DFT results

DFT-r2SCAN run on PtNi2 (Pm, No. 6) finished: formation energy = -0.1 eV atom⁻¹
optB88-vdW run on SnPt2Mg (I4/mmm, No. 139) finished: formation energy = -0.6 eV atom⁻¹
r2SCAN+rVV10 run on Ga2InAgBr8 (P-3, No. 147) finished: formation energy = -0.8 eV atom⁻¹
DFT-r2SCAN run on Ni3O8 (R-3, No. 148) finished: formation energy = -0.6 eV atom⁻¹
WC run on A15 PdTi3 finished: formation energy = -0.4 eV atom⁻¹
DFT-r2SCAN run on Mg2SbH (P2_1/m, No. 11) finished: formation energy = -0.4 eV atom⁻¹
DFT-PBEsol run on BeHg3CdSe5 (Imm2, No. 44) finished: formation energy = -0.3 eV atom⁻¹
optPBE-vdW run on BaV2O6 (P21/c) (remark: doubtful: it includes the strain energy of another functional's geometry) finished: formation energy = -2.8 eV atom⁻¹; vs expt.: BaV2O6 (C222): formation enthalpy = -2282 kJ/mol (298 K)
r2SCAN+U run on PuCs4F10 (C2/m, No. 12) finished: formation energy = -3.0 eV atom⁻¹
r2SCAN+D3(BJ) run on Cu2MgPd3 (P-3m1, No. 164) finished: formation energy = -0.2 eV atom⁻¹
MS-B86bl run on PdPt4MgSb (P4/mmm, No. 123) finished: formation energy = -0.5 eV atom⁻¹
DFT-PBEsol run on SnIr4Zr2Si (C2/m, No. 12), 2 + 2 superlattice finished: formation energy = -0.7 eV atom⁻¹